| Crystal | Space group | Functional | N(E$_F$) [per eV per atom] |
|---|---|---|---|
| Sr$_4$Ag$_2$In | R-3m | r2SCAN | 0.63 |
| Ta$_4$Nb$_3$Fe | P4/mmm | r2SCAN | 1.05 |